Calculated properties

compound & symmetry & method & result \\
\hline
VWMo$_2$ & Fm$\bar{3}$m & r2SCAN & density of states at the Fermi level with spin-orbit coupling 0.49 per eV per atom \\
ordered Hf$_{0.75}$Ti$_{0.25}$Pd$_3$ & P4/mmm & r2SCAN & density of states at the Fermi level with spin-orbit coupling 0.15 per eV per atom \\
UAl$_4$ & Imma & r2SCAN & density of states at the Fermi level with spin-orbit coupling 0.38 per eV per atom \\
BaPtBi$_2$ & Cmmm & r2SCAN+rVV10 & density of states at the Fermi level with spin-orbit coupling 0.16 per eV per atom \\
NiPtBi$_4$ & P2$_1$/c & r2SCAN+rVV10 & density of states at the Fermi level with spin-orbit coupling 0.30 per eV per atom \\
LaIrAuAl$_5$ & Imm2 & r2SCAN & density of states at the Fermi level with spin-orbit coupling 0.29 per eV per atom \\
La2NiRh3Sn4 & P-4m2 & r2SCAN & density of states at the Fermi level with spin-orbit coupling 0.69 per eV per atom \\
Ti$_6$Co$_2$Ir & Immm & r2SCAN & density of states at the Fermi level with spin-orbit coupling 0.93 per eV per atom; cohesion energy calculated with SO coupling 5.22 eV per atom \\